RbBaPaSe4 (I4mm, #107)
functional: r²SCAN+rVV10
hull distance: 45 meV atom⁻¹
E_coh: 4.75 eV atom⁻¹
density ρ: 5.19 g/cc
formation energy E_f calculated with spin–orbit coupling (SOC): -1.802 eV atom⁻¹

NpP2O6F2 (C2/m, #12)
functional: r²SCAN+rVV10
hull distance: 0.0 meV atom⁻¹
E_coh: 5.73 eV atom⁻¹
density ρ: 4.76 g/cc
formation energy E_f calculated with spin–orbit coupling (SOC): -2.922 eV atom⁻¹

C7H13ClOPdS (P-1, #2)
functional: r²SCAN+rVV10
hull distance: 133 meV atom⁻¹
E_coh: 4.24 eV atom⁻¹
density ρ: 2.12 g/cc

Na2CdUS4 (P2/m, #10)
functional: r2SCAN meta-GGA
hull distance: 36 meV atom⁻¹
E_coh: 4.02 eV atom⁻¹
density ρ: 4.87 g/cc

Ca6MgAg (I4/mmm, #139)
functional: r2SCAN meta-GGA
hull distance: 53 meV atom⁻¹
E_coh: 2.20 eV atom⁻¹
density ρ: 2.18 g/cc

Ba5V5O14 (C2/m, #12)
functional: r²SCAN+U
hull distance: 3 meV atom⁻¹
density ρ: 5.53 g/cc

Pb2HgO2F2 (C2/m, #12)
functional: r2SCAN meta-GGA
hull distance: 0.0 meV atom⁻¹
E_coh: 3.51 eV atom⁻¹
density ρ: 8.78 g/cc
formation energy E_f calculated with spin–orbit coupling (SOC): -1.492 eV atom⁻¹

Cs2NaPuCl6 (I4/m)
functional: r²SCAN+U
hull distance: 0.0 meV atom⁻¹
density ρ: 3.82 g/cc

K2SrZn2H8 (R-3m, #166)
functional: r2SCAN meta-GGA
hull distance: 10 meV atom⁻¹
E_coh: 2.29 eV atom⁻¹
density ρ: 2.79 g/cc

NdMn3V4O12 (R-3, #148)
functional: r²SCAN+U
remark: 4f levels left out
hull distance: 30 meV atom⁻¹
density ρ: 5.62 g/cc
M_tot (excl. 4f): 20.00 μB per formula unit

BaMgBe2F8 (C2/m, #12)
functional: r2SCAN meta-GGA
hull distance: 25 meV atom⁻¹
E_coh: 5.31 eV atom⁻¹
density ρ: 3.38 g/cc

Rb4U5O16Cl2 (P21/c, #14)
functional: r2SCAN meta-GGA
hull distance: 0.0 meV atom⁻¹
E_coh: 5.94 eV atom⁻¹
density ρ: 6.03 g/cc
formation energy E_f calculated with spin–orbit coupling (SOC): -3.066 eV atom⁻¹